{"compound": "SrCaZnAs2", "space_group": "Cmc21", "method": "r²SCAN+rVV10 and r²SCAN", "remark": "signs depend on the cell's orientation", "e15 [C m⁻²]": 0.13, "e24 [C m⁻²]": 0.34, "e31 [C m⁻²]": 0.15, "e32 [C m⁻²]": 0.73, "e33 [C m⁻²]": -1.10}
{"compound": "In2S5", "space_group": "Cc", "method": "r²SCAN+rVV10 and r²SCAN", "remark": "signs depend on the cell's orientation", "e11 [C m⁻²]": 0.03, "e12 [C m⁻²]": -0.29, "e13 [C m⁻²]": 0.00, "e15 [C m⁻²]": 0.00, "e24 [C m⁻²]": 0.00, "e26 [C m⁻²]": -0.22}
{"compound": "SnTiMg2O6", "space_group": "R3", "method": "r²SCAN", "remark": "signs depend on the cell's orientation", "e11 [C m⁻²]": -0.33, "e14 [C m⁻²]": 0.02, "e15 [C m⁻²]": 0.90, "e22 [C m⁻²]": 0.53, "e31 [C m⁻²]": 0.04, "e33 [C m⁻²]": 0.60}
{"compound": "CaGa2O4 (calcium gallate)", "space_group": "Pna2_1", "method": "r²SCAN", "remark": "signs depend on the cell's orientation", "e15 [C m⁻²]": 0.55, "e24 [C m⁻²]": 0.21, "e31 [C m⁻²]": 0.06, "e32 [C m⁻²]": 0.17, "e33 [C m⁻²]": 0.75}
{"compound": "CdK6O4", "space_group": "P6_3mc", "method": "r²SCAN", "remark": "signs depend on the cell's orientation", "e15 [C m⁻²]": 0.10, "e31 [C m⁻²]": 0.10, "e33 [C m⁻²]": -0.24}
{"compound": "MgScAlO4", "space_group": "R3m", "method": "r²SCAN", "remark": "signs depend on the cell's orientation", "e15 [C m⁻²]": 0.29, "e22 [C m⁻²]": 0.35, "e31 [C m⁻²]": 0.27, "e33 [C m⁻²]": -0.79}